Calculated properties

[DFT-PBEsol] TiO2(B) in C2/m: unit cell volume (Z = 8) = 284.3 Å³, volume per atom = 11.84 Å³
[r²SCAN+rVV10] Al2Ga2BN5 in #160: unit cell volume (hexagonal axes) = 296.9 Å³, number of atoms in the cell = 30, volume per atom = 9.897 Å³
[DFT-PBEsol] zirconium tantalum carbide Zr3TaC4 in #65: unit cell volume (16 atoms) = 195.3 Å³, volume per atom = 12.20 Å³
[rVV10] tungsten molybdenum rhenium sulfide WMo3ReS10 in #8: volume of the conventional unit cell = 553.8 Å³, number of formula units Z = 2, volume per atom = 18.46 Å³